First-principles data

## Li6CaCl8 [Fm-3m]
MACE-MPA-0 (machine-learned potential) results
cell volume V: 1167 Å³
number of formula units Z: 4
volume per atom: 19.45 Å³

## trisodium bismuthide [Fm-3m]
DFT-r2SCAN results
volume of the conventional unit cell (Z = 4): 439.6 Å³

## Li2PdO2 [Immm]
MACE-MPA-0 (machine-learned potential) results
unit-cell volume: 108.4 Å³
number of atoms in the cell: 10

## PbHg2STe2 [P3m1]
SG4 results
cell volume (6 atoms): 192.7 Å³